Computed values

Within HSE06, Ag2CsKTe2 [P-3m1, #164] is found to have a calculated E_g of 1.45 eV.

Within PBEsol, C2MoTa [P-3m1, #164] (constrained to the MoVC2 lattice) is found to have a mean NN distance of 2.132 Å and a mean bond length between the Ta site and its 6 nearest neighbours of 2.166 Å.

Ga2InN4Sc [Cmmm, #65] was studied in PBEsol, where its density of electronic states g(E) within roughly 0.2 eV on either side of the Fermi level equals 0.091 states/eV per atom.

Within PBEsol, zinc blende boron nitride ((001) plane strained biaxially by -1.5%) is found to have a Voigt–Reuss–Hill shear modulus of 403.9 GPa, an E_Hill of 917.3 GPa, a strain energy of 7.676 meV atom⁻¹, an average of the two in-plane principal stresses (tension taken as positive) of -14.11 GPa and a polycrystalline Poisson's ratio ν (Hill average) of 0.136. Measurements on unstrained BN (cubic, F-43m) find a shear modulus of 405 GPa (polycrystal, 298 K), a Young's modulus of 850 GPa (polycrystal, bulk, 100 nm indent depth, nanoindentation) and a Poisson's ratio of 0.12 (polycrystal, 298 K).

Within r2SCAN+rVV10, AgAuS [Fddd, #70] is found to have a mean atomic volume of 20.5 Å³ per atom.

Within PBEsol, BInPSb [P3m1, #156] is found to have a calculated E_g of 0.17 eV.

Within DD-RSH-CAM, Mg(ClO4)2·4H2O [C2/m, #12] is found to have an offset of the lowest direct gap above the band gap calculated with DD-RSH-CAM of 0.12 eV.

Within HSE06, Y2Ti2O5Se2 [I4/mmm] is found to have a mean atomic volume of 15.6 Å³ per atom.